Sr₂Si(001) (Pnma)/PbS(100) (Fm3̄m) | r2SCAN+rVV10 | work of separation (WoS): 1.01 J m-2 | shortest interfacial contact distance: 2.83 angstrom | interfacial dipole shift: -0.949 eV
TaC(100) (Fm3̄m)/AlP(110) (F4̄3m) | r2SCAN+rVV10 (remark: this method failed a lab check: work of separation) | work of separation (WoS): 1.02 J m-2
Im-3m Li(100) on Fm-3m GdSb(100) | r2SCAN+rVV10 | work of separation (WoS): 1.09 J m-2 | shortest interfacial contact distance: 2.66 angstrom | Φ(Li) − Φ(GdSb): -1.06 eV
PtCoO₂(011̄2) (R3̄m)/Fe₃Al₂Si₄(001) (Cmcm) | r2SCAN+rVV10 | work of separation (WoS): 3.33 J m-2 | shortest interfacial contact distance: 1.83 angstrom | Φ(PtCoO₂) − Φ(Fe₃Al₂Si₄): 1.11 eV